Al10 Ge2 O19 (space group Cmc21)
functional: r2SCAN
strongest infrared line wavenumber: 551 cm-1
maximum IR mode intensity: 1379 km/mol
IR intensity summed over all modes: 21996 km/mol
max. polar LO freq.: 1045 cm-1

Ga3 Ge1 Rh1 Y1 (space group I4mm)
functional: r2SCAN
E_f: -0.7 eV per atom

ordered Ga2Sb1.5As3.5 (space group R3), on the lattice of Ga4Al3As7
functional: MS0
DOS within ~0.4 eV of EF: 0.358 states/eV per atom

Cr1 O6 Te1 Zn1 (space group P-31c)
functional: r2SCAN
root-mean-square displacement of Zn along one axis at 0 K: 0.046 Å
root-mean-square displacement of Cr along one axis at 0 K: 0.037 Å
root-mean-square displacement of Te along one axis at 0 K: 0.029 Å
root-mean-square displacement of O along one axis at 0 K: 0.053 Å

Ag2 Ga1 Sc1 Se4 (space group I-4)
functional: r²SCAN+rVV10 shifted to the HSE06 gap
long-wavelength index of refraction: 2.57
electronic contribution to the dielectric constant: 6.61
index of refraction n for 589 nm light: 2.84
birefringence Δn at long wavelengths: 0.008
birefringence Δn at 589 nm: 0.018
E_onset (direct absorption, α = 1/μm): 2.58 eV

Ca1 Se8 Zr4 (space group R-3m)
functional: r²SCAN+rVV10
N(EF): 0.35 per eV per atom

cubic potassium trifluorozincate
functional: PBEsol
frequency of the lowest Γ-point optical mode (negative values denote imaginary frequencies): 120.2 cm-1
relative permittivity εr (electronic contribution, averaged over directions): 2.404
long-wavelength refractive index n∞ averaged over polarisation directions: 1.550
birefringence (ne − no): 0.000
measured: electronic permittivity = 2.34 (cubic perovskite), refractive index = 1.53 (at 589 nm)

lithium nickel fluorosulfate (space group P-1)
functional: r²SCAN+U and HSE06
electronic contribution to the dielectric constant: 2.58
ε0 − ε∞: 4.01
n: 1.61
birefringence Δn: 0.038
sub-gap reflectivity R: 0.054
electronic polarizability αe: 7.12 Å³ per formula unit

Ga1 Hf2 Zn2 (space group C2/m)
functional: r2SCAN
ρ × λ (worst axis): 27.7 ×10⁻¹⁶ Ω m²

Ag2 Ga2 S3 Se1 (space group C2)
functional: PET-OMAD-S (machine-learned potential)
remark: without LO-TO splitting
top zone-centre optical mode: 342 cm-1

ZrMn6Ge6 (space group P6/mmm), spins 120° order
functional: HISS
remark: doubtful: it includes the strain energy of another functional's geometry
energy relative to the solution from a ferromagnetic initial guess: -117.0 meV per Mn atom

Ca5 Ge1 Se6 (space group C2/m)
functional: r²SCAN+rVV10
energy above the convex hull: 40 meV per atom
cohesive energy Ec: 4.56 eV per atom
ρ: 4.09 g/cc

Ge1 S4 V1 (space group I41md)
functional: r²SCAN+D3(BJ)
atomic volume: 19 Å3/atom

Br8 Na1 Np1 Pb2 (space group P2/m)
functional: r²SCAN+rVV10
Nv at 300 K: 4.1e+20 per cm³
ΔE to next VB (same spin): 0.06 eV
separation of the valence-band edges of the two spin channels: 1.31 eV

Br6 K1 Mn1 (space group R-3), on the lattice of KReBr6
functional: PBEsol
magnetic moment: 0.4 μ_B/atom

inverse perovskite Yb3PbO
functional: r2SCAN
Yb 5d orbital occupancy per atom: 1.4
ytterbium 5d band centre (filled states only, Fermi level at zero): -3.50 eV
Yb 4f orbital occupancy per atom: 13.8
ytterbium 4f band centre (filled states only, Fermi level at zero): -0.28 eV
Pb 6s orbital occupancy per atom: 1.2
lead 6s band centre (filled states only, Fermi level at zero): -9.12 eV